Q: What does DFT-r2SCAN give for F6MgRb4 [R-3c, #167]?
A: The F_vib(50 K) is 34 meV atom⁻¹, the F_vib(100 K) is 30 meV atom⁻¹, the F_vib(200 K) is 11 meV atom⁻¹, the F_vib(298 K) is -19 meV atom⁻¹, the F_vib(600 K) is -152 meV atom⁻¹ and the F_vib(1000 K) is -387 meV atom⁻¹.

Task: estimate the DFT-r2SCAN result for Ga5LaNi2 [Immm, #71].
Answer: temperature coefficient of resistivity at 300 K 0.35 % per K, volume resistivity at 77 K 2.9 μΩ-cm, ρ_wire (8 nm, 300 K, best of three axes) 30 μΩ-cm, current-weighted average electron MFP ⟨ℓ⟩ at 300 K 10 nm, Drude relaxation time at 300 K 12 fs and κ_el at 300 K from the Wiedemann–Franz relation 46 W/mK

Q: What does DFT-r2SCAN give for GaPd2Zr [P63/mmc, #194]?
A: The formation energy per atom is -0.78 eV/atom.

Task: estimate the DFT-r2SCAN result for SrZn2Al [Cmcm].
Answer: hyperbolic window width 0.00 eV and ⟨ε_2^inter⟩ (800–2500 nm) 26

Q: What does DFT-r2SCAN give for LiRhSiZr [F-43m, #216]?
A: The m_e* is 0.83 m0.

Q: What does r²SCAN shifted to the HSE06 gap give for Cl2Na2O5Pa2 [I4/mmm, #139]?
A: The n_∞ is 1.81, the ion-clamped dielectric constant is 3.27, the real refractive index (589 nm) is 1.84, the double refraction at long wavelengths is 0.024, the birefringence Δn at 589 nm is 0.026 and the V_d is 34.

Q: What does DFT-r2SCAN give for BSb3Ti5 [P63/mcm, #193]?
A: The density of states at the Fermi level is 0.37 per eV per atom.

Task: estimate the DFT-r2SCAN result for C2ReTb2 [Pnma, #62].
Answer: ε_1 at 633 nm 5.2 and ε_2 at 633 nm 14

Task: estimate the DFT-HSE06 result for Au2In2Pd3Sn [R3m, #160].
Answer: density of electronic states g(E) within roughly 0.4 eV on either side of the Fermi level 0.297 states/eV per atom

Q: What does DFT-r2SCAN give for YbZrAs2 [R-3m]?
A: The volume-specific absorption cross-section σ_abs/V of a small sphere in H₂O (400–700 nm) is 16 μm²/μm³ and the volume-specific absorption cross-section σ_abs/V of a small sphere in H₂O (700–1350 nm) is 7.9 μm²/μm³.

Task: estimate the DFT-r2SCAN result for CoFeSi2 [P21, #4].
Answer: r²SCAN fraction of the positive part of CTE(300 K) compensated by modes with γ_i < 0 0.00 % and fully quasi-harmonic mean linear thermal expansivity at T = 300 K computed with r2SCAN 9.2 ×10⁻⁶ K⁻¹

Q: What does DFT-r2SCAN give for Sc5Mg2Rh2Ga [P4/mbm]?
A: The maximum ρλ over the transport axes is 21.6 ×10⁻¹⁶ Ω m².

Q: What does r²SCAN+rVV10 give for Ba4Sb4Si [P42/nmc, #137]?
A: The main component V_zz of the EFG tensor at Ba is -3.90 ×10²¹ V/m², the electric field gradient asymmetry η at the barium nucleus is 0.82, the Ba quadrupolar coupling constant C_Q (absolute value) is 22.3 MHz, the frequency of the uppermost Ba NQR line is 12.3 MHz, the main component V_zz of the EFG tensor at Si is 0.069 ×10²¹ V/m² and the electric field gradient asymmetry η at the silicon nucleus is 0.00.

Task: estimate the r²SCAN+rVV10 result for Re2SSeTe2 [R3m].
Answer: elastic constant C13 26.65 GPa, elastic constant C33 49.65 GPa, elastic constant C44 17.64 GPa, highest spin moment of any atom 0.806 μB and VRH Poisson's ratio 0.322

Task: estimate the r²SCAN with HSE06 band edges result for Mo on Mg's site in MgMoO4·H2O [P-1].
Answer: zero-phonon line for electron capture in charge state +2 3.16 eV, reorganization energy for electron capture by the q = +2 defect 0.84 eV, average phonon energy ⟨ħω⟩ for electron trapping at a defect of charge +2 87 meV, lower bound on the Huang–Rhys factor S for electron capture in charge state +2 9.7 and photoluminescence peak energy for radiative recombination of a conduction-band electron with the defect in charge state +2 2.32 eV

Q: What does WC give for VPt [P4/mmm] (+2% biaxial strain in the (001) plane)?
A: The lowest zone-centre optic mode frequency (negative when imaginary) is 159.4 cm⁻¹.

Task: estimate the DFT-r2SCAN result for CdH6Na2Os [P-3m1, #164].
Answer: calculated SOC-corrected minimum direct gap 2.53 eV

Task: estimate the r²SCAN+rVV10 result for Ba6Bi4O [P4/mnc, #128].
Answer: m* of holes parallel to the (001) plane 1.1 m0 and hole effective mass along c 6.0 m0

Task: estimate the DFT-r2SCAN result for Co5Cu2Pd [R3m, #160].
Answer: formation energy per atom 0.04 eV/atom

Task: estimate the DFT-HSE06 result for orthorhombic sodium fluoroborate.
Answer: first-shell F bond distance (max.) 1.399 Å

Task: estimate the DFT-r2SCAN result for the (001) surface of FeTi4S8 [C2/m] (ending in 2 S over 2 Ti).
Answer: vacuum work function 5.75 eV

Q: What does r²SCAN+rVV10 shifted to the HSE06 gap give for CaGa4Se7 [Pmn21, #31]?
A: The direct-transition absorption onset at α = 1 × 10⁴ cm⁻¹ is 3.04 eV, the calculated E_onset − E_g is 0.18 eV, the direct-transition absorption onset at α = 10 × 10⁴ cm⁻¹ is 3.48 eV, the direct contribution to the absorption coefficient at 589 nm is 0.00 per μm and the maximum theoretical PV efficiency for a 0.5-micrometer-thick absorber (direct absorption only) is 4.6 %.

Q: What does r²SCAN+rVV10 give for C14H10O2N4 [P-1]?
A: The distance to the convex hull is 297 meV atom⁻¹, the energy of cohesion is 5.24 eV/atom and the ρ is 1.57 g cm⁻³.

Task: estimate the DFT-r2SCAN result for Se substituting for Te (next to 3 Cr and 1 Mn) in Cr3Mn3Te8 [R-3m] (1 in 16).
Answer: cell length a 8.134 Å, c-axis length 19.96 Å, doped-site bond distance d_avg, averaged over the 4 nearest neighbours 2.613 Å and volume change per atom -1.503 %